## WMoN in R3m
r²SCAN results
softest optical mode frequency at q = 0 (negative if unstable): 113.3 1/cm
phonon-limited basal-plane resistivity at 300 K: 31.04 μΩ cm
e-ph resistivity at 300 K (I ∥ c): 45.87 μΩ cm
electron-phonon interaction constant lambda: 0.668
electron MFP at 300 K: 3.508 nm